First-principles data

| crystal | symmetry | theory | remark | result |
|---|---|---|---|---|
| orthorhombic GeSc$_2$SiTi$_2$ | Imma | r²SCAN | - | density 4.329 g/cm³; mean distance to the closest neighbouring atom 2.738 Å; a 5.504 Å; length of lattice vector b 5.504 Å; unit-cell parameter c 14.50 Å; avg. distance from Si to its 9 NNs 2.772 Å |
| tetragonal HfRh$_4$Zn$_3$ | P4/mmm | r²SCAN | - | mean atomic volume 14.2 A^3/atom |
| hexagonal AgAsCa | P$\bar{6}$2m | r2SCAN+SOC | The undoped crystal's own electrons and holes change the coefficient by 10 μV/K or more up to 10¹⁸ per cm³ at 300 K, up to 10¹⁹ at 600 K and up to 10¹⁹ at 900 K, and the second set's often at heavier doping and lower temperature too. Those values hang on the gap, and on giving electrons and holes the same relaxation time. r2SCAN usually makes a gap too narrow. HSE06 gives these bands a gap of 0.07 eV | conductivity-to-relaxation-time ratio (undoped, a direction, 300 K) 0.51 ×10¹⁸ per Ω m s; conductivity-to-relaxation-time ratio (undoped, a direction, 600 K) 1.7 ×10¹⁸ per Ω m s; conductivity-to-relaxation-time ratio (undoped, a direction, 900 K) 2.9 ×10¹⁸ per Ω m s; σ$_c$/τ (undoped, 300 K) 1.3 ×10¹⁸ per Ω m s; σ$_c$/τ (undoped, 600 K) 3.9 ×10¹⁸ per Ω m s; σ$_c$/τ (undoped, 900 K) 6.3 ×10¹⁸ per Ω m s |
| hexagonal Pt$_3$TbZn$_2$ (10$\bar{1}$1) surface | P6$_3$/mmc | r²SCAN | - | work function Φ 4.01 eV |